Crystal  Symmetry  Functional  E_hull [meV atom⁻¹]  Cohesive energy of the solid [eV per atom]  Density of states at the Fermi level [per eV per atom]  Unenhanced Sommerfeld coefficient γ [mJ/(mol K²)]  Mass per unit volume [g/cc]
CaAg6Al4  P-6m2  r²SCAN  78  3.18  0.35  9.1  6.46
Sc4RuZn  P4/mmm, No. 123  r²SCAN  44  4.34  0.32  4.56  4.72
Cs3AgCd2F9  P-3m1, No. 164  r²SCAN  29  3.48  0.19  6.9  5.61
PdAg2  C2/m, No. 12  r²SCAN  7  3.35  0.29  2.04  10.89